With DFT-r2SCAN, we obtain for zinc-blende ZnSe (F-43m) a conventional cell volume (8 atoms) of 181.8 Å³ and a volume per atom of 22.73 Å³.
With DFT-PBEsol, we obtain for NiCo (R-3m) a conventional cell volume (hexagonal axes, 6 atoms) of 62.10 Å³.
With DFT (LDA), we obtain for CaGe (Cmcm) a conventional cell volume (Z = 4) of 184.3 Å³.
Calculations on BaCs4I6 (R-3c) with r2SCAN+rVV10 yield a conventional cell volume (hexagonal axes) of 3459 Å³ and a number of formula units Z of 6.
With DFT-r2SCAN, we obtain for K3PdC2 (P-31m) a conventional cell volume of 364.9 Å³ and a number of formula units Z of 2.
Calculations on In2SeS (P-6m2) with PBE+D3(BJ) yield a conventional cell volume of 221.3 Å³ and a number of formula units Z of 2.
Calculations on CuSbTe (Cm) with DFT-r2SCAN yield a conventional cell volume (Z = 4) of 340.8 Å³.
Calculations on Ba2CdAsP (Cmc21) with r2SCAN+rVV10 yield a conventional cell volume of 624.0 Å³ and a number of atoms in the cell of 20.
Calculations on PdLi2Cl5 (C2/m) with r2SCAN+rVV10 yield a conventional cell volume (Z = 2) of 323.8 Å³ and a volume per atom of 20.24 Å³.
Calculations on CdGeAs4P2 (P-6m2) with MACE-MPA-0 (machine-learned potential) yield a conventional cell volume of 160.2 Å³ and a number of formula units Z of 1.
With PET-OMAD-S (machine-learned potential), we obtain for CdHgZn3S5 (R3m) a conventional cell volume (hexagonal axes) of 642.5 Å³ and a number of formula units Z of 3.
Calculations on Sb (Im-3m) with CHGNet 0.3.0 (machine-learned potential) yield a conventional cell volume of 54.86 Å³, a number of atoms in the cell of 2 and a volume per atom of 27.43 Å³.
Calculations on Lu3N2 (R-3m) with DFT-r2SCAN yield a conventional cell volume (hexagonal axes) of 248.0 Å³ and a number of formula units Z of 3.
Calculations on Bi2SiO5 (Cmc21) with DFT-PBE yield a conventional cell volume (32 atoms) of 465.5 Å³.
With DFT-r2SCAN, we obtain for TaCsF3 (P63/mmc) a conventional cell volume of 186.6 Å³ and a number of atoms in the cell of 10.
Calculations on CrGaO3 (R3c) with PBE+U yield a conventional cell volume (hexagonal axes, Z = 6) of 305.5 Å³.
With PET-OMat-S (machine-learned potential), we obtain for Ti5Pb3 (P63/mcm) a conventional cell volume of 324.8 Å³ and a number of atoms in the cell of 16.
With DFT-r2SCAN, we obtain for ZnCN2 (R-3m) a conventional cell volume (hexagonal axes, 12 atoms) of 127.1 Å³.
With HSE03, we obtain for PbSn2Si (P3m1) a conventional cell volume of 260.2 Å³ and a number of atoms in the cell of 8.
Calculations on SnSi5 (I-4m2) with DFT-PBE yield a conventional cell volume of 272.7 Å³ and a number of atoms in the cell of 12.
With MACE-MPA-0 (machine-learned potential), we obtain for SrAuSi (P63/mmc) a conventional cell volume (Z = 2) of 148.6 Å³ and a volume per atom of 24.76 Å³.
With r2SCAN+D3(BJ), we obtain for BiPOS2 (P4/nmm) a conventional cell volume (Z = 2) of 180.2 Å³.
Calculations on TlSe-type InGaSe2 (I4/mcm) with DFT-PBEsol yield a conventional cell volume of 392.5 Å³ and a number of formula units Z of 4.
Calculations on zinc-blende MgTe with r2SCAN+D4 yield a conventional cell volume of 266.7 Å³, a number of formula units Z of 4 and a volume per atom of 33.34 Å³.
Calculations on AlNi (R-3m) with DFT-PBEsol yield a conventional cell volume (hexagonal axes, Z = 3) of 73.17 Å³.
With SevenNet-0+D3(BJ) (machine-learned potential), we obtain for InAgCs2I6 (Fm-3m) a conventional cell volume (40 atoms) of 1642 Å³.
Calculations on WO2F2 (Cmcm) with r2SCAN+rVV10 yield a conventional cell volume of 247.0 Å³ and a number of atoms in the cell of 20.
With r2SCAN+D4, we obtain for BeO (Pm-3n) a conventional cell volume of 100.0 Å³ and a number of atoms in the cell of 12.
With DFT-r2SCAN, we obtain for Al4AgYGe2 (R-3m) a conventional cell volume (hexagonal axes) of 476.3 Å³ and a number of formula units Z of 3.
Calculations on Be3ZnSeTe3 (R3m) with DFT-r2SCAN yield a conventional cell volume (hexagonal axes) of 545.6 Å³ and a number of atoms in the cell of 24.
Calculations on Bi2Se2Te (Immm) with PBEsol+D3(BJ) yield a conventional cell volume (10 atoms) of 300.1 Å³.
Calculations on MgLuRbF6 (F-43m) with r2SCAN+rVV10 yield a conventional cell volume (Z = 4) of 561.2 Å³ and a volume per atom of 15.59 Å³.